Simulation summary

We ran AMSET without the carriers' screening of phonons (r2SCAN's bands fitted to HSE06's, with spin-orbit coupling) on orthorhombic ZnMgTe3 [Pnma] (temperature: 600, bands: hse06, carriers: electrons, doping: 19) and found that its AMSET electron drift mobility at T = 600 K is 28 cm2/V·s, its electron drift mobility along the second-best axis at T = 600 K from AMSET is 27 cm2/V·s, its fraction of electron scattering due to polar phonons in the pure crystal at 600 K is 97 %, its 1/τ_POP (electrons, pure crystal, 600 K) is 127.8 per ps, its AMSET-calculated mobility at 600 K for an electron concentration of 10¹⁹ cm⁻³ is 24 cm2/V·s and its electrical conductivity at an electron concentration of 10¹⁹ cm⁻³ and 600 K (AMSET) is 38 S/cm.